Simulation summary

At the DFT-r2SCAN level, cubic La₄MgCo (F4̄3m) shows a colour CIELAB (L*) of 85, a colour CIELAB (a*) of -1, a colour CIELAB (b*) of 6 and a colour CIELAB (C*) of 7.

At the DFT-r2SCAN level, orthorhombic Mg₅Pd (Cmmm) shows an interband ε2 (0.5 eV) of 42, an interband ε2 (0.75 eV) of 20, an interband ε2 (1 eV) of 15, an interband ε2 (1.25 eV) of 29, an interband ε2 (1.5 eV) of 33 and an interband ε2 (2 eV) of 26.

According to r2SCAN+U, orthorhombic CaFeGaO₄ (Cmcm) has an energy above hull of 73 meV/atom and a density of 4.20 g/cm³.

At the DFT-r2SCAN level, hexagonal CoSn (P6₃/mmc) shows a volume of 17 Å³ per atom.

According to DFT-r2SCAN, tetragonal MgFe₁₇Zn₈ (P4/m) has a volume of 13 Å³ per atom.

At the HSE06 with spin–orbit coupling level, electrons in orthorhombic MgSiN2 (Pna21) shows a Seebeck coefficient at 600 K (doping 1e+18 per cm³) of -454 μV/K, a Seebeck coefficient at 600 K (doping 1e+19 per cm³) of -260 μV/K and a Seebeck coefficient at 600 K (doping 1e+20 per cm³) of -97 μV/K.

According to Boltzmann transport at a constant relaxation time (r2SCAN's bands fitted to HSE06's, with spin-orbit coupling), Bi2SnTe4 (R-3m) (temperature: 600, bands: hse06) has a Seebeck coefficient without doping at 600 K of 95 μV/K.

At the DFT-r2SCAN level, LaCuZn (P-62m) shows a field gradient Vzz (La) of 9.24 ×10²¹ V/m², a field gradient's asymmetry (La) of 0.13, a quadrupole coupling size (La) of 46.0 MHz, a highest NQR line (La) of 9.85 MHz, a field gradient Vzz (Zn) of 1.11 ×10²¹ V/m² and a field gradient's asymmetry (Zn) of 0.25.

At the DFT (LDA) level, orthorhombic N₂O (nitrous oxide) (Pnma) shows a lowest optical phonon at the zone centre (negative if imaginary) of 47.50 cm⁻¹.

At the SG4 level, a neutral interstitial F atom (Fᵢ) in trigonal In₅AlN₃P₃ (P3m1) (36-atom cell, from the pure elements) (remark: doubtful: it includes the strain energy of another functional's geometry) shows a defect formation energy of -1.8 eV.

At the DFT-r2SCAN level, tetragonal ScIr₂B₂ (I4/mmm) shows a field gradient Vzz (Sc) of -5.73 ×10²¹ V/m², a field gradient's asymmetry (Sc) of 0.00, a quadrupole coupling size (Sc) of 30.5 MHz, a highest NQR line (Sc) of 6.53 MHz and a field gradient's asymmetry (B) of 0.00.

At the DFT-r2SCAN level, ZrNbAg2Ge4 (P4mm) shows an absorption of a small sphere in water (400 to 700 nm) of 12 μm²/μm³ and an absorption of a small sphere in water (700 to 1350 nm) of 3.1 μm²/μm³.

According to DFT-r2SCAN, the (0001) hexagonal Ba₃NiIr₂O₉ surface (P6₃/mmc) has an adsorption energy of H by r2SCAN of -1.339 eV.

According to DFT-r2SCAN, KBe2B3O7 (C2/c) (at 600 K) has a frequency below which heat is carried in 100 nm grains (90%) of 708 cm-1.

At the DFT-r2SCAN level, AgAu6In (Amm2) shows a volume of 18 Å³ per atom.

At the DFT-r2SCAN level, the (110) cubic Pd₂HfIn surface (Fm3̄m) (outermost layer Pd₂HfIn, subsurface Pd₂HfIn) shows a tensile surface stress averaged over directions of 2.5 N/m.

At the DFT-r2SCAN level, orthorhombic Co₃Ni₁₃ (Amm2) shows a states at the Fermi level of 1.31 per eV per atom.

According to MACE-MPA-0 (machine-learned potential), cubic W₂CrMn (Fm3̄m) has a longitudinal speed of sound in a polycrystal of 5.660 km/s, a transverse speed of sound in a polycrystal of 2.733 km/s and an elastic Debye temperature of 381.7 K.

At the r2SCAN+U level, hexagonal NpBr₃ (neptunium tribromide) (P6₃/m) shows a site moments (Np) of 3.84 μB.

According to DFT-r2SCAN, tetragonal SrCo₂P₄ (I4/mmm) has a states at the Fermi level of 0.44 per eV per atom.

At the r2SCAN+D3(BJ) level, tetragonal Rb₂VF₄ (I4/mmm) shows a mean electron mass of 0.51 electron masses.

At the r2SCAN+U level, CuZnO2 (P42/mmc) shows a bulk modulus of 154 GPa.

According to DFT-r2SCAN, cubic LaAuZn₂ (F4̄3m) has a reflectance (450 nm) of 42 %, a reflectance (550 nm) of 65 %, a reflectance (633 nm) of 73 % and a reflectance (650 nm) of 74 %.

According to r2SCAN+rVV10, tetragonal NaAgPo (P4/nmm) has a field gradient Vzz (Po) of 23.5 ×10²¹ V/m² and a field gradient's asymmetry (Po) of 0.00.

According to r2SCAN+U, trigonal CsFe₃(SeO₃)₂F₆ (P3̄m1) (at 300 K) has a cubic forces at classical thermal displacements percent of harmonic of 17, a four phonon percent of heat carrying phonons scattering of 16 and a tunnelling percent of conductivity of 21.

According to DFT-r2SCAN, orthorhombic Mg₄YSc₃Ir₂ (Amm2) (-0.75% biaxial strain in the (010) plane) has a lowest optical phonon at the zone centre (negative if imaginary) of 89.97 cm⁻¹.

At the GAM level, trigonal CaTlO₆Cl (P312) (remark: doubtful) shows a hole mass (harmonic mean over directions) of 6.209 m_e.

According to DFT-HSE06, monoclinic Ga₃B₅N₆Sb₂ (Pm) (on the lattice of Al3B5N6Sb2) has a computed band gap of 0.0 eV.

At the DFT-r2SCAN level, C14 CeOs2 (P63/mmc) shows a mean interband ε2 from 800 to 2500 nm of 63.

At the DFT-r2SCAN level, hexagonal La₃MnAl₃Si₂ (P6̄2m) shows a shear modulus of 48.2 GPa, a Young's modulus of 118 GPa, a Poisson ratio of 0.23, a density of 5.03 g/cm³, a hydrostatic bulk modulus of 70.5 GPa and a universal anisotropy index of 1.0.

At the DFT-r2SCAN level, Hf2Ni2GaSb (I-42d) shows an elastic constant (C11) of 264 GPa, an elastic constant (C12) of 84.1 GPa, an elastic constant (C13) of 82.5 GPa, an elastic constant (C33) of 261 GPa, an elastic constant (C44) of 84.4 GPa and an elastic constant (C66) of 85.0 GPa.

At the DFT-r2SCAN level, orthorhombic Ba₂AlGe (Amm2) shows an absorption of a small sphere in water (400 to 700 nm) of 15 μm²/μm³ and an absorption of a small sphere in water (700 to 1350 nm) of 4.8 μm²/μm³.